Calculated properties

At the DFT (LDA) level, Pb4MgS3Se2 (#107) shows an electron effective mass of 0.18 m0. According to DFT-HSE06, YScO4 (Cm) (+1% biaxial strain in the (001) plane, other dimensions held) has an electron effective mass of 1.37 m0. According to DFT-r2SCAN, BaCaGa4O8 (#44) has an electron effective mass of 0.38 m0. According to DFT-r2SCAN, Ge3Sb4O12 (#220) has an electron effective mass of 1.50 m0. At the SCAN level, Na2TlInBr4 (#74) shows an electron effective mass of 0.53 m0. According to HSE06+D3, C6H3F3 (#15) (pressurized to 3 GPa) has an electron effective mass of 2.42 m0. According to vdW-DF2, Sr2ScNbO6 (P4/mcc) (remark: doubtful) has an electron effective mass of 0.90 m0. At the r2SCAN+U+rVV10 level, Rb2MnFeBr6 (#12) shows an electron effective mass of 0.83 m0. At the rev-vdW-DF2 level, Rb2AgSb (#63) shows an electron effective mass of 0.36 m0. According to DFT-HSE06, ordered Mg0.5Cd0.5O (#129) has an electron effective mass of 0.28 m0. According to DFT-r2SCAN, CaThV2O8 (I-4m2) has an electron effective mass of 1.40 m0. At the DFT-r2SCAN level, Ca2SnSeS2 (#5) (remark: doubtful) shows an electron effective mass of 0.18 m0. At the r2SCAN+rVV10 level, Tl2Te3 (C2/c) shows an electron effective mass of 0.22 m0. At the r2SCAN+rVV10 level, CH8N3O4PS (#15) shows an electron effective mass of 1.70 m0. At the DFT-HSE06 level, CaAl2S4 (#87) shows an electron effective mass of 0.33 m0. At the r2SCAN+U level, Sr2MnTaO6 (#12) shows an electron effective mass of 0.63 m0. At the r2SCAN+rVV10 level, ordered Sn0.1Ge0.3Si0.6 (#44) (remark: doubtful: the gap is so narrow that the bands may be inverted) shows an electron effective mass of 0.27 m0. According to DFT-PBEsol, Mg5BeSSe5 (R3) has an electron effective mass of 0.20 m0. At the DFT-r2SCAN level, ZnCd3STe3 (#8) shows an electron effective mass of 0.11 m0. According to DFT-r2SCAN, Cu2ZnSnSe3S (#1) has an electron effective mass of 0.07 m0. At the DFT-r2SCAN level, Sc3Al3P2O6 (C2/m) shows an electron effective mass of 1.90 m0. According to r2SCAN+rVV10, SeICl (P1) has an electron effective mass of 0.68 m0. According to r2SCAN+rVV10, ordered Mg0.5Hg0.5Se (#115) has an electron effective mass of 0.13 m0. According to r2SCAN+rVV10, C18H16O3 (#2) has an electron effective mass of 11.00 m0. According to r2SCAN+rVV10, C2H9AgN2O2 (#14) has an electron effective mass of 0.84 m0. At the r2SCAN+rVV10 level, Li2TlScCl6 (R-3) shows an electron effective mass of 2.70 m0. According to DFT-r2SCAN, PuSbO5 (#15) has an electron effective mass of 5.10 m0. According to rev-vdW-DF2, Sc2Te3 (#11) (remark: doubtful: the gap is so narrow that the bands may be inverted) has an electron effective mass of 0.62 m0. At the mTASK level, NaTaO2 (#194) shows an electron effective mass of 1.45 m0. According to DFT-r2SCAN, Ce8VS17 (#12) has an electron effective mass of 30.00 m0. According to PBEsol+SOC, BaMgO2 (#129) has an electron effective mass of 0.51 m0. At the DFT-r2SCAN level, Na3CrH7 (Cm) shows an electron effective mass of 1.50 m0.